Simulation summary

When K8Ag2MoS8 (space group C2, no. 5) is calculated with an optimally tuned hybrid (PBE-based), the tuned share of exact exchange at short range is 34.8 % and the spread of the Wannier function that it's tuned on is 3.31 Å². We ran DFT-r2SCAN on SrNi2Al9 (space group P6/mmm, no. 191) and found that its plasma energy is 4.2 eV, its root mean square Fermi speed is 0.64 ×10⁶ m/s, its coupling weighted logarithmic mean phonon energy is 19 meV, its coupling weighted root mean square phonon energy is 25 meV, its lambda times mean square phonon energy is 210 meV² and its phonon energy below which half of lambda lies is 22 meV. When EuRuGa (space group P4/nmm) is calculated with DFT-r2SCAN, the volume is 22.1 Å³ per atom. When Y5Ir2Ge (space group I4/mcm, no. 140) is calculated with DFT-r2SCAN, the unscreened plasma energy of free electrons is 2.41 eV, the lowest plasmon is 13.48 eV, the sunlight absorbed by an opaque piece is 46 %, the daylight through a 10 nm film is 25 %, the width of hyperbolic range is 0.00 eV and the mean interband ε2 from 800 to 2500 nm is 33. When glassy Si24.4Sr15.6O51.7N8.4 is calculated with r2SCAN+rVV10 (remark: a learned potential made the glass), the density is 3.482 g/cm³, the Young's modulus is 81.106 GPa, the mean coordination of the cations is 5.160, the mean bond length is 2.154 Å and the formation energy is -2.882 eV/atom. When PtGeO4 (space group C2/m, no. 12) (T = 300 K) is calculated with r2SCAN+rVV10, the cubic forces at classical thermal displacements percent of harmonic is 11, the four phonon percent of heat carrying phonons scattering is 3 and the tunnelling percent of conductivity is 0.00. When VCrZn4 (space group F-43m) is calculated with DFT-r2SCAN, the interband ε2 (0.5 eV) is 14, the interband ε2 (0.75 eV) is 9.1, the interband ε2 (1 eV) is 13, the interband ε2 (1.25 eV) is 11, the interband ε2 (1.5 eV) is 14 and the interband ε2 (2 eV) is 25. We ran PBE0 on KLiO (space group Cmce, no. 64) and found that its net magnetic moment is 0.00 μB per atom. When BaCu2V2O8 (space group I-42d, no. 122) is calculated with r2SCAN+U, the mean field temperature is 64 K, the Curie Weiss temperature is -36 K and the magnon bandwidth is 31 meV. When V2Al3 (space group P4/m, no. 83) (at the lattice parameters of Ti2Al3) is calculated with DFT-r2SCAN, the resistivity from phonons at 300 K (in the basal plane) is 62.76 μΩ cm, the resistivity from phonons at 300 K (along c) is 43.44 μΩ cm, the electron-phonon coupling constant λ is 0.530 and the electrons' mean free path at 300 K is 3.075 nm. We ran r2SCAN+U on VOF2 (space group P1, no. 1) and found that its elastic constant (C24) is 22.8 GPa, its elastic constant (C25) is 1.1 GPa, its elastic constant (C26) is -0.4 GPa, its elastic constant (C34) is -2.3 GPa, its elastic constant (C35) is -2.1 GPa and its elastic constant (C36) is -2.9 GPa. We ran r2SCAN+rVV10 on C24H26Br2Si2 (space group P-1) and found that its bulk modulus is 10 GPa.